Calculated properties

Formula; Symmetry; Theory; Remark; Result
Co₃Fe; P-3m1; EAM (force field); -; "volume of the conventional unit cell (4 atoms) 44.83 Å³; volume per atom 11.21 Å³"
AgSbTe; C2/m; r2SCAN; -; "volume of the conventional unit cell (12 atoms) 355.2 Å³; volume per atom 29.60 Å³"
Ge₂H₁₂B₂N₂; P2₁/c; r²SCAN+rVV10; doubtful; "volume of the conventional unit cell 338.7 Å³; number of formula units Z 2"
Li₃TaNb₂O₉; Cm; LDA; -; "volume of the conventional unit cell 359.8 Å³; number of formula units Z 2"